{"formula": "Zr2O", "sg": "Pnnm", "xc": "r²SCAN", "volume of the unit cell [Å³]": 95.16, "number of formula units Z": 2, "volume per atom [Å³]": 15.86}
{"formula": "Cd3WN4", "sg": "Pmn2_1", "xc": "r²SCAN", "unit cell volume (16 atoms) [Å³]": 247.3}
{"formula": "CoFe2O2F4", "sg": "P4_2/mnm", "xc": "r²SCAN", "volume of the conventional unit cell (Z = 2) [Å³]": 198.2}
{"formula": "C19H13BrOS", "sg": "P-1", "xc": "r2SCAN+rVV10", "unit cell volume [Å³]": 713.3, "number of atoms in the cell": 70, "volume per atom [Å³]": 10.19}
{"formula": "Sc6B8NCl", "sg": "R3m", "xc": "r²SCAN", "cell volume V (hexagonal axes, 48 atoms) [Å³]": 536.6, "volume per atom [Å³]": 11.18}
{"formula": "Ga2PN", "sg": "R3m", "xc": "PET-OMat-S (machine-learned potential)", "unit cell volume (hexagonal axes) [Å³]": 193.6, "number of atoms in the cell": 12}
{"formula": "AgMgZn", "sg": "Cmcm", "xc": "DFT-LDA", "conventional cell volume [Å³]": 401.2, "number of formula units Z": 8}
{"formula": "MoI2Cl", "sg": "Cmcm", "xc": "r2SCAN+rVV10", "cell volume [Å³]": 522.7, "number of atoms in the cell": 16}
{"formula": "U2V3P", "sg": "P6_3/mmc", "xc": "r²SCAN", "unit-cell volume (12 atoms) [Å³]": 194.4, "volume per atom [Å³]": 16.20}
{"formula": "thenardite-type Cd2SiO4", "xc": "vdW-DF3-opt2", "cell volume V [Å³]": 705.6, "number of formula units Z": 8}
{"formula": "Y3Zn2Ga", "sg": "C2/m", "xc": "r2SCAN+SOC", "unit cell volume [Å³]": 272.3, "number of atoms in the cell": 12}
{"formula": "PdSn", "sg": "Pnma", "xc": "r²SCAN", "cell volume [Å³]": 155.8, "number of atoms in the cell": 8, "volume per atom [Å³]": 19.48}